First-principles data

K2CeTe3O12 [R-3m] by r2SCAN => occupation n_5s per Te atom 0.7, tellurium 5s band centre (filled states only, valence band top at zero) -9.59 eV, occupation n_5p per Te atom 1.2, tellurium 5p band centre (filled states only, valence band top at zero) -5.53 eV, occupation n_2p per O atom 5.0, oxygen 2p band centre (filled states only, valence band top at zero) -2.18 eV
MgHg3Te4 [I-42m] by r²SCAN+rVV10 => occupation n_5d per Hg atom 10, mercury 5d band centre (filled states only, valence band top at zero) -6.80 eV, occupation n_5s per Te atom 1.9, tellurium 5s band centre (filled states only, valence band top at zero) -11.06 eV, occupation n_5p per Te atom 5.0, tellurium 5p band centre (filled states only, valence band top at zero) -2.17 eV
Fe2Rh4Pt3 [P-1] by r2SCAN => occupation n_3d per Fe atom 6.4, band center ε_3d − EF of occupied Fe states -3.61 eV, occupation n_4d per Rh atom 8.3, band center ε_4d − EF of occupied Rh states -2.75 eV, occupation n_5d per Pt atom 8.9, band center ε_5d − EF of occupied Pt states -3.81 eV
Gd6AmO12 [R-3] by r2SCAN => occupation n_5d per Gd atom 1.2, gadolinium 5d band centre (filled states only, valence band top at zero) -2.40 eV, occupation n_4f per Gd atom 7.1, gadolinium 4f band centre (filled states only, valence band top at zero) -2.16 eV, occupation n_6d per Am atom 1.5, americium 6d band centre (filled states only, valence band top at zero) -3.49 eV
GdNiC2 [Amm2] by r2SCAN => occupation n_5d per Gd atom 2.0, band center ε_5d − EF of occupied Gd states -4.01 eV, occupation n_4f per Gd atom 7.1, band center ε_4f − EF of occupied Gd states -5.32 eV, occupation n_3d per Ni atom 8.7, band center ε_3d − EF of occupied Ni states -2.85 eV
La6AuZn [I4/mmm] by r2SCAN => occupation n_3d per Zn atom 9.9, band center ε_3d − EF of occupied Zn states -7.22 eV
TiMo2Sn [Ama2] by r2SCAN => occupation n_5p per Sn atom 2.9, band center ε_5p − EF of occupied Sn states -3.46 eV
BaGaF5 [P212121] by r2SCAN => occupation n_2p per F atom 5.7, fluorine 2p band centre (filled states only, valence band top at zero) -1.25 eV
VRu3 [P63/mmc] by r2SCAN => occupation n_3d per V atom 3.8, band center ε_3d − EF of occupied V states -2.02 eV, occupation n_4d per Ru atom 7.2, band center ε_4d − EF of occupied Ru states -2.93 eV
C20H13Br2P [P-1] by r²SCAN+rVV10 => occupation n_2p per C atom 3.1, occupation n_1s per H atom 0.7, hydrogen 1s band centre (filled states only, valence band top at zero) -5.79 eV, occupation n_3p per P atom 2.9, occupation n_4p per Br atom 5.1, bromine 4p band centre (filled states only, valence band top at zero) -2.61 eV
ZnNiCoF6 [P-31c] by r²SCAN+U => occupation n_3d per Zn atom 10, zinc 3d band centre (filled states only, valence band top at zero) -4.05 eV, occupation n_3d per Ni atom 8.1, nickel 3d band centre (filled states only, valence band top at zero) -2.50 eV, occupation n_3d per Co atom 7.1, cobalt 3d band centre (filled states only, valence band top at zero) -2.08 eV
VPd12Te3 [P4/mmm] by r2SCAN => occupation n_3d per V atom 3.6, band center ε_3d − EF of occupied V states -1.90 eV, occupation n_4d per Pd atom 9.3, band center ε_4d − EF of occupied Pd states -2.70 eV, occupation n_5s per Te atom 1.8, band center ε_5s − EF of occupied Te states -12.32 eV
Cu2GaAlTe4 [I-4] by r²SCAN+rVV10 => occupation n_5s per Te atom 1.7, tellurium 5s band centre (filled states only, valence band top at zero) -11.88 eV, occupation n_5p per Te atom 4.5, tellurium 5p band centre (filled states only, valence band top at zero) -3.39 eV
La3Ga2Al3 [Cmcm] by r2SCAN => occupation n_4p per Ga atom 2.3, band center ε_4p − EF of occupied Ga states -2.04 eV, occupation n_3p per Al atom 2.1, band center ε_3p − EF of occupied Al states -1.97 eV
ScZr3F15 [R-3c] by r2SCAN => occupation n_3d per Sc atom 1.0, scandium 3d band centre (filled states only, valence band top at zero) -2.11 eV, occupation n_4d per Zr atom 1.4, zirconium 4d band centre (filled states only, valence band top at zero) -3.26 eV, occupation n_2p per F atom 5.5, fluorine 2p band centre (filled states only, valence band top at zero) -1.71 eV
YAgGa [P-6m2] by r2SCAN => occupation n_4d per Y atom 2.0, band center ε_4d − EF of occupied Y states -2.33 eV, occupation n_4d per Ag atom 9.7, band center ε_4d − EF of occupied Ag states -5.38 eV, occupation n_4s per Ga atom 1.2, band center ε_4s − EF of occupied Ga states -6.51 eV
YTi5 [P-62m] by r2SCAN => occupation n_4d per Y atom 2.5, band center ε_4d − EF of occupied Y states -1.53 eV, occupation n_3d per Ti atom 2.9, band center ε_3d − EF of occupied Ti states -1.16 eV
SrBiPtO6 [P312] by r2SCAN => occupation n_2p per O atom 4.9, band center ε_2p − EF of occupied O states -2.74 eV
CaScNi4 [F-43m] by r2SCAN => occupation n_3d per Sc atom 2.0, band center ε_3d − EF of occupied Sc states -2.11 eV, occupation n_3d per Ni atom 8.9, band center ε_3d − EF of occupied Ni states -1.84 eV
Cs4PbU3S12 [Im-3m] by r²SCAN+rVV10 => occupation n_5f per U atom 2.8, uranium 5f band centre (filled states only, valence band top at zero) -1.50 eV, occupation n_3p per S atom 4.4, sulfur 3p band centre (filled states only, valence band top at zero) -1.94 eV
Sc2AuZn [Pmmn] by r2SCAN => occupation n_3d per Sc atom 2.0, band center ε_3d − EF of occupied Sc states -1.95 eV, occupation n_5d per Au atom 9.5, band center ε_5d − EF of occupied Au states -5.27 eV, occupation n_3d per Zn atom 9.9, band center ε_3d − EF of occupied Zn states -7.38 eV
YRu3Si2 [P6/mmm] by r2SCAN => occupation n_4d per Y atom 1.9, band center ε_4d − EF of occupied Y states -2.27 eV, occupation n_4d per Ru atom 7.5, band center ε_4d − EF of occupied Ru states -2.50 eV, occupation n_3p per Si atom 2.6, band center ε_3p − EF of occupied Si states -4.00 eV
LaPdCuGe2 [I-4m2] by r2SCAN => occupation n_5d per La atom 2.2, band center ε_5d − EF of occupied La states -2.49 eV, occupation n_4f per La atom 0.2, band center ε_4f − EF of occupied La states -1.98 eV, occupation n_4d per Pd atom 9.3, band center ε_4d − EF of occupied Pd states -3.45 eV
MgSnVF6 [P-31c] by r²SCAN+U => occupation n_5s per Sn atom 1.9, tin 5s band centre (filled states only, valence band top at zero) -5.38 eV, occupation n_5p per Sn atom 0.6, tin 5p band centre (filled states only, valence band top at zero) -7.07 eV, occupation n_3d per V atom 3.4, vanadium 3d band centre (filled states only, valence band top at zero) -0.77 eV
Ba2Al3O6F [P-1] by r2SCAN => occupation n_5p per Ba atom 5.9, barium 5p band centre (filled states only, valence band top at zero) -9.94 eV, occupation n_3p per Al atom 0.7, aluminum 3p band centre (filled states only, valence band top at zero) -2.69 eV, occupation n_2p per O atom 5.3, oxygen 2p band centre (filled states only, valence band top at zero) -1.67 eV
CaYPd6 [P4/mmm] by r2SCAN => occupation n_4d per Y atom 1.9, band center ε_4d − EF of occupied Y states -2.83 eV, occupation n_4d per Pd atom 9.4, band center ε_4d − EF of occupied Pd states -2.38 eV
CaIrF6 [Fm-3m] by r2SCAN => occupation n_5d per Ir atom 6.4, iridium 5d band centre (filled states only, valence band top at zero) -3.32 eV, occupation n_2p per F atom 5.6, fluorine 2p band centre (filled states only, valence band top at zero) -4.63 eV
Rb2SrMgI6 [R-3] by r²SCAN+rVV10 => occupation n_4p per Rb atom 6.0, rubidium 4p band centre (filled states only, valence band top at zero) -9.83 eV, occupation n_5p per I atom 5.7, iodine 5p band centre (filled states only, valence band top at zero) -1.05 eV
O3-KCrS2 by r2SCAN => occupation n_3p per K atom 6.0, potassium 3p band centre (filled states only, valence band top at zero) -13.82 eV, occupation n_3d per Cr atom 4.6, chromium 3d band centre (filled states only, valence band top at zero) -1.81 eV, occupation n_3p per S atom 4.9, sulfur 3p band centre (filled states only, valence band top at zero) -2.40 eV
GdVO2(SeO3)2 [P21/m] by r2SCAN => occupation n_4p per Se atom 2.1, selenium 4p band centre (filled states only, valence band top at zero) -4.87 eV, occupation n_2p per O atom 4.8, oxygen 2p band centre (filled states only, valence band top at zero) -2.72 eV
Ti2Cu3Al [P63/mmc] by r2SCAN => occupation n_3d per Ti atom 2.9, band center ε_3d − EF of occupied Ti states -1.36 eV, occupation n_3d per Cu atom 9.7, band center ε_3d − EF of occupied Cu states -3.38 eV, occupation n_3p per Al atom 2.9, band center ε_3p − EF of occupied Al states -3.00 eV
LaPO4 [I41/a] by r2SCAN => occupation n_5d per La atom 1.0, lanthanum 5d band centre (filled states only, valence band top at zero) -3.43 eV, occupation n_4f per La atom 0.2, lanthanum 4f band centre (filled states only, valence band top at zero) -2.21 eV, occupation n_3p per P atom 1.0, phosphorus 3p band centre (filled states only, valence band top at zero) -4.95 eV